| Formula | Space group | Method | Result |
|---|---|---|---|
| orthorhombic Cd4ZnS5 | Cmc21, no. 36 | r2SCAN+rVV10 | volume of the conventional unit cell 950.4 Å³; number of formula units Z 4 |
| cubic BaSrHf2O6 | Fm-3m, no. 225 | MACE-MPA-0 (machine-learned potential) | volume of the conventional unit cell 581.5 Å³; number of formula units Z 4 |
| tetragonal RhPt8 | I4/mmm, no. 139 | r2SCAN meta-GGA | cell volume 272.1 Å³; number of formula units Z 2 |
| rhombohedral LaNi2Si | R-3m, no. 166 | DFT (PBE) | unit cell volume (hexagonal axes, 12 atoms) 211.7 Å³ |
| NaTlCa2Br6 | R3 | r2SCAN+rVV10 | volume of the conventional unit cell (hexagonal axes) 978.0 Å³; number of formula units Z 3; volume per atom 32.60 Å³ |
| monoclinic Al2SSe2 | Cc, no. 9 | PET-OMAD-S (machine-learned potential) | cell volume V 471.3 Å³; number of atoms in the cell 20 |
| orthorhombic InAlP2 | Pna21, no. 33 | r2SCAN meta-GGA | unit cell volume 366.2 Å³; number of formula units Z 4 |
| GaAl2B2As5 | R3m | PET-MAD-S 1.6 (machine-learned potential) | unit-cell volume (hexagonal axes, Z = 3) 572.6 Å³; volume per atom 19.09 Å³ |
| monoclinic Ba6Se3TeS2 | C2/m, no. 12 | MACE-MPA-0 (machine-learned potential) | conventional cell volume 891.5 Å³; number of atoms in the cell 24 |
| hexagonal LaH2F | P6/mmm, no. 191 | WC | cell volume V 68.67 Å³; number of atoms in the cell 4; volume per atom 17.17 Å³ |
| orthorhombic HfTi3Si4 | Pmc21, no. 26 | PET-OMAD-S (machine-learned potential) | unit cell volume 241.9 Å³; number of formula units Z 2 |
| RbClO4 | Cmcm | rev-vdW-DF2 | cell volume V 424.8 Å³; number of atoms in the cell 24; volume per atom 17.70 Å³ |